DFT results

[r2SCAN] ZnSeO4·H2O (space group C2/c): electrons per atom (filled shells, Zn 3d) = 10, band centre from the valence band top (filled shells, Zn 3d) = -3.77 eV, electrons per atom (filled shells, H 1s) = 0.4, band centre from the valence band top (filled shells, H 1s) = -7.22 eV, electrons per atom (filled shells, Se 4p) = 1.4, band centre from the valence band top (filled shells, Se 4p) = -5.50 eV
[r2SCAN] K3Th2NpN6 (space group C2/m): cohesive energy = 5.06 eV/atom, density = 6.84 g/cm³, formation energy with spin-orbit coupling = -1.126 eV/atom
[r2SCAN+U shifted to the HSE06 gap] KFe(SO4)2 (space group P-3, #147): refractive index at long wavelengths = 1.69, electronic permittivity = 2.85, refractive index at 589 nm = 1.73, birefringence at long wavelengths = 0.010, birefringence at 589 nm = 0.010, Abbe number = 20 [observed: KFe(SO4)2 (yavapaiite, C2/m): refractive index 1.593 (at 589 nm, least principal value)]
[r2SCAN+U] Li2Fe3(P2O7)2 (space group P21/c, #14): shear modulus = 41.1 GPa, Young's modulus = 105 GPa, Poisson ratio = 0.28, density = 3.41 g/cm³, hydrostatic bulk modulus = 80.3 GPa, universal anisotropy index = 0.83
[LDA (VWN)] Zn5Ag (space group P4/mmm, #123): density of states within about 0.2 eV of the Fermi level = 0.318 states/eV per atom
[r2SCAN+rVV10] Sm(NH2SO3)3·H2O (space group P-1, #2): bulk modulus = 32 GPa
[r2SCAN] Ta8W (space group I4/mmm, #139), neutral tantalum-site vacancy (14-fold site), 27-atom supercell: mean outward shift of the defect site's first shell of neighbours = -0.026 Å, largest shift of a host atom = 0.138 Å
[HSE06+D3(BJ)] La4PdCuZn2 (space group P-6m2, #187) (remark: doubtful: it relaxed to a cell whose proportions differ from the given one's by over 8%): theoretical band gap = 0.00 eV
[HSE06 + SOC] BaZn2P2 (space group I4/mmm), holes: Seebeck coefficient at 600 K (doping 1e+18 per cm³) = 474 μV/K, Seebeck coefficient at 600 K (doping 1e+19 per cm³) = 317 μV/K, Seebeck coefficient at 600 K (doping 1e+20 per cm³) = 160 μV/K, Seebeck coefficient at 600 K (doping 1e+21 per cm³) = 99 μV/K
[r2SCAN] TaRhPtCu (space group I-4m2, #119) (remark: metallic, and in good metals electrons carry most of the heat): bulk over shear modulus = 2.53, longitudinal sound speed = 5.00 km/s, transverse sound speed = 2.54 km/s, mean sound speed = 2.85 km/s, Debye temperature = 349 K, minimum lattice thermal conductivity = 0.95 W/(m K)
[r2SCAN] Zr4AgGa (space group I422), -0.8% uniaxial strain along [100]: volume = 20.7 Å³ per atom
[r2SCAN] VNi4Al3 (space group P4/mmm, #123): energy of formation = -0.53 eV per atom
[r2SCAN] LaGaTeO6 (space group P-31c, #163), calculated at 600 K: lattice thermal conductivity within one 100 nm grain (a) = 3.2 W/(m K), lattice thermal conductivity within one 100 nm grain (b) = 3.2 W/(m K), lattice thermal conductivity within one 100 nm grain (c) = 2.5 W/(m K)
[rev-vdW-DF2] K3AgO2 (space group Ibam, #72) (remark: doubtful: it includes the strain energy of another functional's geometry): energy of formation = -1.08 eV per atom
[r2SCAN] Sc4Zn3Al (space group R-3m, #166): states at the Fermi level per eV per atom of its element (Sc 3d) = 1.14, states at the Fermi level per eV per atom of its element (Zn 3d) = 0.022, states at the Fermi level per eV per atom of its element (Al 3p) = 0.20
[r2SCAN+rVV10] (1 0 -2)-oriented C4H14F2N2O10P2U2 surface (space group P-1, #2), terminated by OF over 2 H: surface energy = 0.33 J/m²